Calculated properties

Compound  Space group  Functional  Remark  Result
double perovskite Nd2CoMnO6  -  r2SCAN+U  -  unit-cell volume (20 atoms) 232.0 Å³
monoclinic Al2MoO5  P2_1/c  r2SCAN meta-GGA  -  unit cell volume (Z = 8) 601.6 Å³
Zr3ScN  Cmcm  PET-OMat-S (machine-learned potential)  -  volume of the conventional unit cell 386.4 Å³; number of formula units Z 4; volume per atom 19.32 Å³
GaAlBSb3  Cm  HISS  -  unit cell volume 298.9 Å³; number of atoms in the cell 12
orthorhombic Ni2Ag2Sn3  Amm2  vdW-DF2  -  unit cell volume (14 atoms) 314.7 Å³; volume per atom 22.48 Å³
Ca3AlGa2Si2NbO14  C2  r2SCAN meta-GGA  -  unit-cell volume (Z = 2) 559.0 Å³
KLiHfSe3  Cmcm  r2SCAN meta-GGA  -  cell volume V 589.0 Å³; number of atoms in the cell 24; volume per atom 24.54 Å³
trigonal WNbAl10  P312  SevenNet-l3i5 (machine-learned potential)  -  cell volume (12 atoms) 189.1 Å³
hexagonal beryllium (Be)  P6_3/mmc  SCAN  -  volume of the unit cell (2 atoms) 15.86 Å³
W4Se5S3  Cm  PBE+D3(BJ)  -  unit-cell volume 455.3 Å³; number of formula units Z 2; volume per atom 18.97 Å³
rhombohedral MgZnSSe  R3m  PET-OMAD-S+D3(BJ) (machine-learned potential)  -  cell volume V (hexagonal axes) 260.7 Å³; number of formula units Z 3; volume per atom 21.72 Å³
rhombohedral BaPtH6  R-3m  r2SCAN meta-GGA  -  unit cell volume (hexagonal axes) 290.9 Å³; number of atoms in the cell 24
cubic K2SiF6  Fm-3m  DFT (PBEsol)  -  volume of the conventional unit cell 526.0 Å³; number of atoms in the cell 36; volume per atom 14.61 Å³
rhombohedral Ag2SnSb2  R-3m  PET-OMat-S (machine-learned potential)  doubtful: it relaxed to a cell whose proportions differ from the given one's by over 8%  volume of the conventional unit cell (hexagonal axes, Z = 3) 376.9 Å³; volume per atom 25.13 Å³
Ni8CuAg5  Amm2  EAM (force field)  -  unit-cell volume 382.0 Å³; number of atoms in the cell 28
orthorhombic SrLu2Se4  Pnma  r2SCAN+rVV10  -  unit cell volume (28 atoms) 735.8 Å³
La2(O2)3  R-3c  r2SCAN meta-GGA  -  cell volume V (hexagonal axes) 666.2 Å³; number of atoms in the cell 48; volume per atom 13.88 Å³
CuAg3Ge2S6  P1  r2SCAN meta-GGA  -  unit cell volume (12 atoms) 252.8 Å³; volume per atom 21.07 Å³
NiFe2SiO6  P2/c  r2SCAN+U  -  unit cell volume (40 atoms) 418.4 Å³
orthorhombic YCoHfN3  Pmmn  r2SCAN meta-GGA  -  volume of the conventional unit cell (24 atoms) 276.0 Å³; volume per atom 11.50 Å³
FeSb2O6  P42/mnm  PET-OMat-S (machine-learned potential)  -  conventional cell volume (18 atoms) 214.5 Å³; volume per atom 11.92 Å³
orthorhombic SRO (SrRuO3)  Imma  OFR2  -  unit cell volume (Z = 4) 241.1 Å³
tetragonal Na15Y3Cu2  P4/mmm  r2SCAN meta-GGA  -  unit cell volume (Z = 1) 662.4 Å³
orthorhombic K3AlBr6  Cmc2_1  r2SCAN+rVV10  -  volume of the conventional unit cell 1431 Å³; number of atoms in the cell 40